r2SCAN meta-GGA gives Ca2 O8 Sb2 in P1̄ an energy separation ΔE to the next valence band of 0.57 eV.
r2SCAN+rVV10 predicts that C14H14N4O6 in P-1 has an energy separation ΔE to the next valence band of 0.76 eV.
r2SCAN meta-GGA gives Cl2 F7 Rb1 in P1̄ an energy separation ΔE to the next valence band of 0.00 eV.
r2SCAN+rVV10 predicts that C15H14N2O2S in P-1 has an energy separation ΔE to the next valence band of 0.01 eV.
r2SCAN meta-GGA gives ReTeS in F-43m an energy separation ΔE to the next valence band of 0.00 eV.
r2SCAN meta-GGA predicts that F5 Pd1 Rb1 in Imma has an energy separation ΔE to the next valence band of 0.19 eV.
r2SCAN+rVV10 predicts that Ag3 Br1 Cl2 in Cc has an energy separation ΔE to the next valence band of 0.00 eV.
r2SCAN meta-GGA predicts that Ba1 La1 N1 O1 in Pmc2₁ has an energy separation ΔE to the next valence band of 0.09 eV.
r2SCAN+rVV10 predicts that C₇H₅BF₂O₃ in P2₁/c has an energy separation ΔE to the next valence band of 0.00 eV.
r2SCAN meta-GGA gives F5 In1 Sr1 in C2/c an energy separation ΔE to the next valence band of 0.07 eV.
r2SCAN meta-GGA predicts that O9 Si3 Ta1 Tl1 in P6̄c2 has an energy separation ΔE to the next valence band of 0.01 eV.
r2SCAN meta-GGA predicts that As6 Ca3 Ce2 Ti1 in C2/m has an energy separation ΔE to the next valence band of 0.00 eV.